formula & space group & system & method & remark & result & expt. \\
\hline
La2AuSi & #11 & - & r2SCAN & - & plasma frequency 2.55 eV; rms Fermi velocity 2.47 ×10⁵ m/s; resistivity times mean free path 20.4 ×10⁻¹⁶ Ω m²; lowest plasma frequency 2.28 eV; highest plasma frequency 2.78 eV; resistivity times mean free path along best axis 18.1 ×10⁻¹⁶ Ω m² & - \\
cubic vanadium carbide & - & - & rMS-RPBEl & - & formation energy -0.48 eV per atom & formation enthalpy = -101 kJ/mol (298 K) \\
ZnAl2Se4 (zinc aluminum selenide) & #12 & - & r2SCAN & - & electronic permittivity by r2SCAN 8.49 & - \\
MnAu3 & #194 & (0001) surface plane, 9.4 Å slab & HSE06 & not the ground state & largest spin moment on one atom 4.656 μB & - \\